GGA-PBEsol gives TiPtGa (P63/mmc) a density of states within about 0.2 eV of the Fermi energy of 0.592 states/eV per atom.
HSE predicts that WB2 (R-3m, #166) has a density of states within about 0.2 eV of the Fermi energy of 0.113 states/eV per atom, a shear modulus (VRH average) of 262.9 GPa, a Young's modulus (Voigt–Reuss–Hill average) of 624.4 GPa, an elastic stiffness c11 of 589.3 GPa, an elastic stiffness c12 of 197.9 GPa and an elastic stiffness c13 of 120.7 GPa.
HSE gives ZnPt4Fe (P4/mmm, #123) a density of states within about 0.2 eV of the Fermi energy of 0.354 states/eV per atom, a DOS spin polarization near EF of -19.88 % and a largest atomic spin magnetic moment of 3.570 μ_B.
DFT-LDA predicts that Ga3Co2Fe (P4/mmm, #123) has a density of states within about 0.2 eV of the Fermi energy of 0.665 states/eV per atom and a largest atomic spin magnetic moment of 0.000 μ_B.
AM05 predicts that PdRuP (F-43m, #216) has a density of states within about 0.2 eV of the Fermi energy of 0.402 states/eV per atom and a ⟨vF⟩ of 7.069 10⁵ m/s.
GGA-PBEsol predicts that RhAl2Ru3Mo2 (Amm2, #38) has a density of states within about 0.2 eV of the Fermi energy of 0.525 states/eV per atom, a shear modulus (VRH average) of 100.5 GPa, a Young's modulus (Voigt–Reuss–Hill average) of 266.0 GPa, a Voigt-Reuss-Hill Poisson ratio ν_VRH of 0.323, a longitudinal sound velocity vl (polycrystalline) of 6.316 km s⁻¹ and a transverse sound velocity vt of the polycrystalline aggregate of 3.229 km s⁻¹.
DFT-LDA predicts that MoSiC2 (Pmn21, #31) has a density of states within about 0.2 eV of the Fermi energy of 0.621 states/eV per atom.
DFT-LDA predicts that a (100) slab of HfSc5N4 (film thickness ~13 Å, plane indexed on the ordered lattice, In replacing the outermost Sc atoms) has a density of states within about 0.2 eV of the Fermi energy of 0.312 states/eV per atom.